vacancy-ordered double perovskite Rb2ZrCl6 (Fm-3m), (111) surface, 5.8 Å film by r²SCAN+rVV10 -> surface electron affinity 3.11 eV